DFT results

Formula	Space group	System	Method	Remark	Result
La2SnTe	R-3m	-	r²SCAN	-	net spin moment 0.00 μB/atom
(101)-oriented Ti3MoCo2 surface	P4/mmm	5.7 Å slab	r2SCAN+rVV10	-	WF 4.15 eV
CsCa(NO2)3	R3	-	r²SCAN	-	elastic stiffness constant C11 44.9 GPa; elastic stiffness constant C12 17.3 GPa; elastic stiffness constant C13 23.3 GPa; elastic stiffness constant C33 43.8 GPa; elastic stiffness constant C44 19.7 GPa; elastic stiffness constant C14 5.7 GPa
Mg2Ni3Ge2	Pmma	-	r²SCAN	-	L* value 78; a* coordinate in CIELAB color space 0.00; b* 9; C* 9
zinc-blende boron arsenide	-	phosphorus interstitial migration, q=-1	RPA+ on r2SCAN's orbitals	r2SCAN's gap at that k-point is only 0.23 eV in one structure, and the RPA is unsure at small gaps; r2SCAN's own value at that k-point differs by 0.38 eV from that with the cell's usual sampling, so the defect's levels disperse or its state differs; this method missed its lab check	Em (3D) 1.61 eV
TbNiGe3	Cmmm	-	r²SCAN	-	critical temperature Tc (Coulomb pseudopotential μ* = 0.10, 4f moments excluded) 0.93 K; critical temperature Tc (Coulomb pseudopotential μ* = 0.16, 4f moments excluded) 0.19 K
NiPt5Bi	P4/mmm	-	r²SCAN	-	Bader volume averaged over Ni sites 9.8 Å^3; Bader volume averaged over Pt sites 17.9 Å^3; Bader volume averaged over Bi sites 21.3 Å^3
(10-1)-oriented VP2O7 surface	P21	outermost layer O (out of 3 O), subsurface O, P2O, 2 O (out of 3 O) and O	r2SCAN+U	-	change in distance of the outermost O atoms from the slab midplane on relaxation 0.09 Å
Hg2(AsO4)F	C2/c	point defect Co_Hg, 8f position, fractional coordinates 0.15, 0.39, 0.84, with the compound's decomposition products as reservoirs	r2SCAN with HSE06 band edges	-	E_f(q = +2, EF = E_VBM) -0.94 eV; E_f(q = +1, EF = E_VBM) -1.01 eV; E_f(q = 0, EF = E_VBM) 0.38 eV
Co2NiIn2	R3m	-	PBEsol+DMFT	-	largest local d moment surviving at long times in the paramagnet 1.460 Bohr magnetons; largest instantaneous d-shell magnetic moment 1.778 Bohr magnetons; mass enhancement m*/m 4.691
SrCrC	P4/nmm	-	r2SCAN+rVV10	-	imaginary dielectric function ε2 (interband only) at 0.5 eV 34; imaginary dielectric function ε2 (interband only) at 0.75 eV 21; imaginary dielectric function ε2 (interband only) at 1 eV 13; imaginary dielectric function ε2 (interband only) at 1.25 eV 16; imaginary dielectric function ε2 (interband only) at 1.5 eV 9.6; imaginary dielectric function ε2 (interband only) at 2 eV 8.4
MgO	P63mc	at 300 K	r²SCAN	-	50% quantile of the κL-weighted phonon frequency distribution for a 100 nm grain size 213 cm-1; 90% quantile of the κL-weighted phonon frequency distribution for a 100 nm grain size 393 cm-1
PdCrTaO6	P42nm	-	r2SCAN+U	-	average electron effective mass 1.20 m_e
Mg4PdBi	C2/c	-	SG4	-	density of states within about 0.4 eV of the Fermi energy 0.342 states/eV per atom
Ta4Al5	I4/mmm	-	r²SCAN	-	formation energy -0.28 eV atom⁻¹
ZnGa2Al9	P4/mmm	-	r²SCAN	-	zinc 3d density of states at the Fermi energy per eV per zinc atom 0.018; gallium 4s density of states at the Fermi energy per eV per gallium atom 0.10; gallium 4p density of states at the Fermi energy per eV per gallium atom 0.23; aluminum 3p density of states at the Fermi energy per eV per aluminum atom 0.23
Sr4Bi6O19	I23	-	r²SCAN	-	αe 1.66; electron polaron binding energy Ep 81 meV; electron polaron effective mass 0.52 m_e; dimensionless Fröhlich hole–phonon coupling constant 13.3; average longitudinal optical (LO) phonon energy 48 meV
Ag4Al7	Cm	-	r²SCAN	-	formation energy 0.03 eV atom⁻¹
C8H4Cl2CuN2S4	C2/m	-	HSE	-	calculated lowest direct bandgap 0.95 eV
CsScP2Se4S3	C2	-	r2SCAN+rVV10	-	hull distance 5 meV per atom; crystal binding energy relative to isolated atoms 3.81 eV atom⁻¹; crystal density 3.57 g cm⁻³
NbCo4Ni	F-43m	-	r²SCAN	-	absorption cross section per particle volume (C_abs/V) for a small sphere immersed in water, 400 to 700 nm 11 μm²/μm³; absorption cross section per particle volume (C_abs/V) for a small sphere immersed in water, 700 to 1350 nm 3.7 μm²/μm³
Zn2Hf2GeO8	C2/m	-	LDA	doubtful	directionally averaged hole effective mass (harmonic mean) 2.165 m_e
Cu2Ti3CrS8	R-3m	point defect Cr_Ti⁰, periodic cell with 28 atoms	GGA-PBEsol	not the ground state	density of states within about 0.4 eV of the Fermi energy 0.358 states/eV per atom; largest on-site spin moment 2.572 Bohr magnetons
titanium digermanide	Cmcm	-	r²SCAN	-	unscreened plasma frequency 3.0 eV; root mean square electron velocity on the Fermi surface 0.45 ×10⁶ m/s; logarithmic average phonon frequency ω_log 22 meV; coupling-weighted RMS phonon energy 25 meV; EPC constant λ × second moment of the phonon energy ⟨ω²⟩ 140 meV²; λ-weighted median phonon energy 27 meV